Simulation summary

GaNb6C4 (P6_3/mmc, no. 194) by DFT-r2SCAN → total magnetic moment per atom 0.00 Bohr magnetons per atom
1T-platinum disulphide by HSE06 with spin–orbit coupling → intrinsic Seebeck coefficient at 600 K -419 μV K⁻¹, intrinsic Seebeck coefficient at 900 K -271 μV K⁻¹
AlNiTa6 (Pm-3, no. 200) by PET-OMat-S (machine-learned potential) → volume per atom 17.0 Å³ per atom
ZnCo3Hf2 (R-3m, no. 166) by DFT-r2SCAN → average Bader volume of Hf 14.4 Å³, average Bader volume of Co 14.3 Å³, average Bader volume of Zn 14.2 Å³